Calculated properties

With r²SCAN, we obtain for breyite (CaSiO3) (P-1) an energy above hull of 14 meV/atom, a cohesive energy of 6.32 eV/atom and a density of 3.08 g/cm³. In the lab, it shows a density of 2.905 g/cm³ (wollastonite, triclinic).
Calculations on a (001) slab of Mo₂Hf₂C₃ (C2/m, no. 12) (film thickness 5.2 Å) with GGA-PBEsol yield a calculated band gap of 0.00 eV.
Calculations on electron carriers in PtBaF (R3̄m, no. 166) with HSE06 + spin-orbit coupling yield a Seebeck coefficient at 300 K (doping 1e+18 per cm³) of -365 μV/K, a Seebeck coefficient at 300 K (doping 1e+19 per cm³) of -179 μV/K and a Seebeck coefficient at 300 K (doping 1e+20 per cm³) of -53 μV/K.
With r²SCAN, we obtain for ZrRuTe (F-43m) (+0.8% uniaxial strain along [111]) a calculated smallest direct gap of 1.389 eV.
Calculations on C₁₇H₁₅BrO₂S (P1̄, no. 2) with r2SCAN+rVV10 yield a quadrupole coupling size (Br) of 544 MHz and a highest NQR line (Br) of 272 MHz.
Calculations on HfSc₂Te₄ (C2/m, no. 12) with r2SCAN+rVV10 yield a resistivity times mean free path along worst axis of 79.6 ×10⁻¹⁶ Ω m².
With r²SCAN, we obtain for Zn₅Co (Cm, no. 8) a volume of 13.2 Å³/atom.
With HSE06 + spin-orbit coupling, we obtain for holes in Pt2NiGe (Fmmm) a Seebeck coefficient at 300 K (doping 1e+18 per cm³) of 20 μV/K, a Seebeck coefficient at 300 K (doping 1e+19 per cm³) of 20 μV/K, a Seebeck coefficient at 300 K (doping 1e+20 per cm³) of 25 μV/K and a Seebeck coefficient at 300 K (doping 1e+21 per cm³) of 40 μV/K.
Calculations on electron carriers in perovskite SnSrO₃ (Pnma, no. 62) with HSE06 + spin-orbit coupling yield a Seebeck coefficient at 300 K (doping 1e+18 per cm³) of -354 μV/K, a Seebeck coefficient at 300 K (doping 1e+19 per cm³) of -169 μV/K and a Seebeck coefficient at 300 K (doping 1e+20 per cm³) of -48 μV/K.
Calculations on p-type conduction in stannite CdCu₂GeSe₄ with r2SCAN + spin-orbit coupling (remark: The undoped crystal's own electrons and holes change the coefficient by 10 μV/K or more up to 10¹⁹ per cm³ at 300 K, up to 10¹⁹ at 600 K and up to 10²⁰ at 900 K, and the second set's often at heavier doping and lower temperature too. Those values, of which some even have their sign reversed, hang on the gap, and on giving electrons and holes the same relaxation time. r2SCAN usually makes a gap too narrow. HSE06 gives these bands a gap of 0.82 eV) yield a highest power factor over relaxation time (300 K) of 13 ×10¹⁰ W/(m K² s), a highest power factor over relaxation time (600 K) of 41 ×10¹⁰ W/(m K² s) and a highest power factor over relaxation time (900 K) of 68 ×10¹⁰ W/(m K² s).
With r²SCAN, we obtain for double perovskite RuLaCa₂O₆ a distance to the next valence band of its spin of 0.00 eV.
Calculations on C₁₀H₁₂Cu₂N₁₀O₂ (P2₁/c, no. 14) with r2SCAN+rVV10 yield an energy above hull of 234 meV/atom, a cohesive energy of 4.73 eV/atom and a density of 2.04 g/cm³.
With r²SCAN, we obtain for PtCoFe₆ (P4/mmm, no. 123) a largest atomic moment of 3.04 μB, a magnetisation of 2.29 T, a size of the spin polarisation at Fermi level of 33 % and a lead of parallel spins over the best other order of 200 meV per magnetic atom.
Calculations on Mg2NiCu4Zn (P4/mmm) with r²SCAN yield a field gradient Vzz (Ni) of -2.05 ×10²¹ V/m², a field gradient's asymmetry (Ni) of 0.00, a quadrupole coupling size (Ni) of 8.03 MHz, a highest NQR line (Ni) of 4.02 MHz, a field gradient Vzz (Cu) of -2.17 ×10²¹ V/m² and a field gradient's asymmetry (Cu) of 0.09.
With r2SCAN+rVV10, we obtain for a-(HfO₂)₀.₄₅₃(Sc₂O₃)₀.₁₆₄(ZrO₂)₀.₂₈₉(Al₂O₃)₀.₀₉₄ (remark: a learned potential made the glass) a harmonic heat capacity (500 K) of 0.476 J/(g K) and a harmonic heat capacity (600 K) of 0.492 J/(g K).
Calculations on Al₃ZnAg₂ (P4/mmm, no. 123) with r²SCAN yield a resistivity times mean free path along worst axis of 10.6 ×10⁻¹⁶ Ω m².